| Crystal | Symmetry | Functional | Remark | Result |
|---|---|---|---|---|
| Bi$_2$Ag$_3$ | P-3m1, trigonal | PBE | - | volume of the unit cell 124.9 Å³; number of atoms in the cell 5 |
| Sn$_4$ZnMgO$_{10}$ | Amm2, orthorhombic | PBEsol | - | cell volume (32 atoms) 420.6 Å³; volume per atom 13.14 Å³ |
| CuTeSeI | P2$_1$/c, monoclinic | r2SCAN+rVV10 | - | cell volume V 467.0 Å³; number of formula units Z 4 |
| awaruite (FeNi$_3$) | - | r²SCAN | - | cell volume 43.42 Å³; number of formula units Z 1 |
| Ni$_4$RuPt$_3$ | Pmm2, orthorhombic | PBEsol | - | cell volume V 101.4 Å³; number of atoms in the cell 8 |
| Sr4CaTe5 | I4/mmm | HSE06 | - | unit cell volume (20 atoms) 731.0 Å³ |
| triclinic C9H8BrNS | #2 | rVV10 | - | volume of the conventional unit cell (Z = 2) 453.7 Å³ |
| HfBaSb$_2$ | R-3m, rhombohedral | PBEsol | - | unit cell volume (hexagonal axes, Z = 3) 370.2 Å³ |
| Cd2Pb2SSe2Te | Amm2 | PET-OMat-S (machine-learned potential) | - | unit cell volume 534.2 Å³; number of formula units Z 2 |
| LiNa$_5$TePo$_2$ | Imm2, orthorhombic | PET-MAD-S 1.6 (machine-learned potential) | - | unit cell volume (Z = 2) 576.0 Å³; volume per atom 32.00 Å³ |
| ZnTiZr | I4mm, tetragonal | PBEsol | - | unit-cell volume 106.2 Å³; number of atoms in the cell 6 |
| Ca3TiOS4 | P-1 | r²SCAN | - | cell volume V (Z = 8) 1470 Å³ |
| GaRe$_2$Zr$_3$ | P-3m1, trigonal | r²SCAN | - | unit cell volume (Z = 1) 108.7 Å³ |
| SnRhSr | P4/nmm, tetragonal | PBEsol | - | unit cell volume (6 atoms) 150.3 Å³ |
| rocksalt BeO | - | PET-OMAD-S (machine-learned potential) | - | unit cell volume 47.48 Å³; number of formula units Z 4 |
| TlAu2(CN)3 | R3m | r²SCAN | - | cell volume V (hexagonal axes, 27 atoms) 563.5 Å³ |
| Al$_4$GaTi$_2$Ge | Cmmm, orthorhombic | PBEsol | - | unit cell volume (Z = 2) 246.4 Å³ |
| LaNiN | P42/mmc | MACE-MPA-0 (machine-learned potential) | - | unit cell volume 99.83 Å³; number of formula units Z 2 |
| Ra5Nb2O10 | Cmc21 | r2SCANh | - | volume of the unit cell 1232 Å³; number of atoms in the cell 68 |
| Ba$_2$MgB$_2$O$_6$ | R-3m, rhombohedral | r2SCAN+rVV10 | - | volume of the unit cell (hexagonal axes) 404.6 Å³; number of formula units Z 3; volume per atom 12.26 Å³ |
| monoclinic Ti<sub>2</sub>Nb<sub>4</sub>Mo<sub>8</sub>AlAg | C2/m | HSE06 | - | unit cell volume 512.6 Å³; number of atoms in the cell 32; volume per atom 16.02 Å³ |
| BiF$_4$ | P1, triclinic | rev-vdW-DF2 | doubtful: it relaxed to a cell whose proportions differ from the given one's by over 8% | unit-cell volume 148.0 Å³; number of atoms in the cell 10 |
| Ga$_9$Pt$_2$Ca$_3$ | Immm, orthorhombic | r²SCAN | - | volume of the conventional unit cell 525.0 Å³; number of atoms in the cell 28; volume per atom 18.75 Å³ |
| PaLiAsO | P4/nmm, tetragonal | r²SCAN | - | unit cell volume 133.5 Å³; number of atoms in the cell 8 |